[vdW-DF-cx] orthorhombic K₃AgO₂ (space group #72): cell volume V = 488.7 Å³, number of formula units Z = 4, volume per atom = 20.36 Å³
[r²SCAN] hexagonal HfTiAsP (space group #186): cell volume V = 140.0 Å³, number of formula units Z = 2
[r²SCAN] tetragonal Zr₃Ga₂ (space group #127): cell volume V = 200.0 Å³, number of atoms in the cell = 10, volume per atom = 20.00 Å³
[r²SCAN] AuCu3-type ScIn₃ (space group #221): cell volume V = 90.96 Å³, number of atoms in the cell = 4